Simulation summary

formula  space group  method  result
MoZr₅  P4/mmm  r2SCAN  conventional cell volume 130.7 Å³; number of atoms in the cell 6; volume per atom 21.78 Å³
monoclinic tungsten(VI) oxide  P2₁/c  BLYP  unit cell volume (32 atoms) 470.4 Å³
TaSiC₂  P6₃mc  PET-OMAD-S (machine-learned potential)  cell volume V (Z = 2) 97.69 Å³
ordered Hf₀.₅Zr₀.₅O₂  P4̄m2  MACE-MPA-0 (machine-learned potential)  cell volume (6 atoms) 69.21 Å³
Cu2CdSnTe4  I-42m  revPBE0  unit cell volume 497.7 Å³; number of formula units Z 2
HgZnTe2  P-4m2  PET-MAD-S 1.6 (machine-learned potential)  unit-cell volume 127.2 Å³; number of formula units Z 1
Zn₂CuTi₆  I4/mmm  PBEsol  volume of the unit cell (18 atoms) 277.0 Å³
ZnPd₄La  Cmmm  SevenNet-0 (machine-learned potential)  unit-cell volume (12 atoms) 223.1 Å³; volume per atom 18.59 Å³
Gd2O2Te  I4/mmm  r²SCAN+rVV10  cell volume V (10 atoms) 195.2 Å³
NaFe2F6  P-31c  r²SCAN+U  unit cell volume 234.0 Å³; number of formula units Z 2
Sb₃C₄O₈Cl₅  P1  r²SCAN+D4  unit cell volume 380.8 Å³; number of atoms in the cell 20; volume per atom 19.04 Å³
ordered In₀.₅Al₀.₅N  P3m1  PBE+D3  unit cell volume 52.05 Å³; number of atoms in the cell 4; volume per atom 13.01 Å³
TiHf₃P₄  P3m1  MACE-MPA-0 (machine-learned potential)  unit cell volume 138.1 Å³; number of formula units Z 1
Ta₂LiNaO₆  R3  PBEsol  unit cell volume (hexagonal axes) 359.6 Å³; number of atoms in the cell 30
TiSi₂O₆  C2  r²SCAN+D3(BJ)  unit cell volume (18 atoms) 249.3 Å³
Ir₃Ca₅S₉O₃  P6̄2m  SevenNet-l3i5 (machine-learned potential)  unit-cell volume (Z = 1) 404.9 Å³
Hf₄PbSr₃Ge₄O₂₀  C2  r2SCAN  cell volume (Z = 2) 898.6 Å³
A15 triniobium tin  Pm3̄n  MACE-MPA-0 (machine-learned potential)  volume of the unit cell (8 atoms) 152.1 Å³
Ni₆CoPd  R3̄m  EAM (force field)  volume of the conventional unit cell (hexagonal axes) 281.6 Å³; number of formula units Z 3
MnTaZr  Imma  PBE  unit cell volume 208.3 Å³; number of atoms in the cell 12
TiP₂ (titanium diphosphide)  Pnma  PBEsol  cell volume V (12 atoms) 164.8 Å³
RhKF₇  R3  r2SCAN  volume of the unit cell (hexagonal axes, Z = 3) 408.8 Å³
Bi₂O₂Te (bismuth oxytelluride)  I4/mmm  HSE06  unit cell volume (Z = 2) 200.7 Å³; volume per atom 20.07 Å³
SbSeH  P1̄  r²SCAN+rVV10  cell volume V (Z = 2) 132.0 Å³
NbW  Cmmm  PBEsol  unit cell volume (4 atoms) 65.60 Å³; volume per atom 16.40 Å³
ZnMgSe₂  P4̄m2  PBEsol  volume of the unit cell 96.95 Å³; number of formula units Z 1; volume per atom 24.24 Å³
RbAsI₄O₁₂  C2  MACE-MPA-0 (machine-learned potential)  unit cell volume (36 atoms) 707.1 Å³
zincblende hafnium monocarbide  F4̄3m  MS2  cell volume V (8 atoms) 125.1 Å³
MgZnHf4In6  C2/m  optPBE-vdW  unit cell volume 514.8 Å³; number of formula units Z 2
V2MoRuCN  C2  PBEsol  unit-cell volume (Z = 2) 130.1 Å³
CuRhSe2  P-3m1  r²SCAN+rVV10  unit cell volume 67.76 Å³; number of atoms in the cell 4
AlMoHf  Amm2  r2SCAN  unit cell volume 420.2 Å³; number of atoms in the cell 24